Computed values

Within PBEsol, Hf<sub>2</sub>NbC<sub>3</sub> (space group P-3m1) is found to have a unit-cell volume (Z = 1) of 70.69 Å³ and a volume per atom of 11.78 Å³. Within HSE12, Cu4As (space group I4/m) is found to have a unit-cell volume of 128.8 Å³ and a number of atoms in the cell of 10. K2RbBiI6 (space group Fm-3m) was studied in LDA, where its unit-cell volume (40 atoms) equals 1956 Å³. SnSi<sub>3</sub> (space group P-4m2) was studied in r²SCAN, where its unit-cell volume equals 93.71 Å³ and its number of atoms in the cell equals 4. IrCr<sub>2</sub>SbO<sub>8</sub> (space group Cmmm) was studied in r²SCAN (remark: doubtful), where its unit-cell volume equals 252.3 Å³ and its number of atoms in the cell equals 24. Pd<sub>3</sub>Ag<sub>4</sub> (space group Immm) was studied in WC, where its unit-cell volume (Z = 2) equals 220.9 Å³. Within PBEsol, CaPbC<sub>2</sub>O<sub>6</sub> (space group R-3) is found to have a unit-cell volume (hexagonal axes, 30 atoms) of 399.0 Å³. Within HSE06, HfPtGe<sub>2</sub> (space group P4/nmm) is found to have a unit-cell volume (Z = 2) of 136.2 Å³ and a volume per atom of 17.03 Å³. Fe<sub>3</sub>OF<sub>5</sub> (space group C2/m) was studied in r²SCAN+U, where its unit-cell volume equals 423.7 Å³ and its number of atoms in the cell equals 36. BaCoGe (space group P4/nmm) was studied in r²SCAN+rVV10, where its unit-cell volume (6 atoms) equals 166.6 Å³. Hf<sub>4</sub>AuC<sub>2</sub>As (space group P-6m2) was studied in PBEsol, where its unit-cell volume equals 126.5 Å³ and its number of formula units Z equals 1. Sr<sub>2</sub>Mg<sub>3</sub>InAg<sub>2</sub> (space group I4mm) was studied in MACE-MPA-0 (machine-learned potential), where its unit-cell volume equals 424.6 Å³, its number of atoms in the cell equals 16 and its volume per atom equals 26.54 Å³. (PCl3)(POCl3) (space group P-1) was studied in r²SCAN+D4, where its unit-cell volume (18 atoms) equals 484.4 Å³. Within r²SCAN, BaZrSi2O7 (space group C2) is found to have a unit-cell volume (22 atoms) of 296.7 Å³. Within r²SCAN, YNbO4 (space group I41/amd) is found to have a unit-cell volume of 349.7 Å³ and a number of formula units Z of 4. Within LDA, SnH<sub>3</sub>BCl<sub>5</sub>NSi (space group P2<sub>1</sub>/m) is found to have a unit-cell volume (Z = 2) of 460.6 Å³. Within vdW-DF2, SiS2-type BeCl<sub>2</sub> is found to have a unit-cell volume of 276.5 Å³, a number of atoms in the cell of 12 and a volume per atom of 23.04 Å³. Within PBEsol, LiAgGa<sub>2</sub>S<sub>4</sub> (space group I-42m) is found to have a unit-cell volume of 322.5 Å³ and a number of atoms in the cell of 16. HfMoGa (space group P4/nmm) was studied in TM, where its unit-cell volume (6 atoms) equals 103.0 Å³ and its volume per atom equals 17.16 Å³. Within PBEsol, Co6MoSi6 (space group P6/mmm) is found to have a unit-cell volume of 146.7 Å³ and a number of formula units Z of 1. Within r²SCAN, YAuSn (space group P6<sub>3</sub>mc) is found to have a unit-cell volume of 141.2 Å³, a number of atoms in the cell of 6 and a volume per atom of 23.54 Å³. Within r²SCAN, RbNiNpS4 (space group P21/m) is found to have a unit-cell volume (14 atoms) of 335.2 Å³. HfTi<sub>2</sub>Nb<sub>2</sub>C<sub>4</sub>As (space group P6<sub>3</sub>/mmc) was studied in r²SCAN, where its unit-cell volume (Z = 2) equals 245.0 Å³. Within PET-OMAD-S (machine-learned potential), In<sub>4</sub>NAs<sub>2</sub>Sb (space group R3m) is found to have a unit-cell volume (hexagonal axes, Z = 3) of 628.1 Å³ and a volume per atom of 26.17 Å³. Within HSE06, ZnV<sub>2</sub>Te<sub>4</sub> (space group C2/m) is found to have a unit-cell volume of 346.2 Å³ and a number of formula units Z of 2. Rb2PaPuO6 (space group P4/mmm) was studied in r²SCAN, where its unit-cell volume (Z = 1) equals 163.2 Å³. OBr2 (space group I41/amd) was studied in r²SCAN+D3(BJ), where its unit-cell volume (24 atoms) equals 572.3 Å³ and its volume per atom equals 23.85 Å³. ZnCu2SiS4 (space group Pmn21) was studied in HSE06, where its unit-cell volume (16 atoms) equals 293.2 Å³. Within LDA, TiOs<sub>2</sub>Ge (space group Fm-3m) is found to have a unit-cell volume of 217.9 Å³ and a number of formula units Z of 4. Within PBE, Cd<sub>2</sub>Ta<sub>2</sub>O<sub>7</sub> (space group Fd-3m) is found to have a unit-cell volume (88 atoms) of 1158 Å³. Hf<sub>3</sub>ZnO (space group Cmcm) was studied in PBEsol, where its unit-cell volume (20 atoms) equals 317.6 Å³. GeCO<sub>4</sub> (space group P4/nbm) was studied in MACE-MPA-0 (machine-learned potential), where its unit-cell volume (Z = 2) equals 97.86 Å³ and its volume per atom equals 8.155 Å³.